SbAl₃P₃As (Pmm2, #25)
functional: DFT (PBE)
unit cell volume (8 atoms): 191.2 Å³

InGaNSb (R3m, #160)
functional: PET-OMat-S (machine-learned potential)
unit cell volume (hexagonal axes): 268.7 Å³
number of formula units Z: 3

Sc₂Si₂S₇ (C2/m, #12)
functional: MACE-MPA-0 (machine-learned potential)
unit cell volume (Z = 2): 500.8 Å³

Sr₃NbO₄ (Pm-3m, #221)
functional: SevenNet-l3i5 (machine-learned potential)
unit cell volume: 125.8 Å³
number of atoms in the cell: 8

NiCrF₆ (R-3, #148)
functional: DFT (PBE)
unit cell volume (hexagonal axes): 293.0 Å³
number of atoms in the cell: 24

Li₄PdPt₃ (P-6m2, #187)
functional: optB86b-vdW
unit cell volume (Z = 1): 109.3 Å³
volume per atom: 13.66 Å³

InGeTe₃ (R-3, #148)
functional: r2SCAN+rVV10
unit cell volume (hexagonal axes): 954.3 Å³
number of atoms in the cell: 30

TlFeMo2O8 (Pnma)
functional: r2SCAN+U
unit cell volume (Z = 4): 756.0 Å³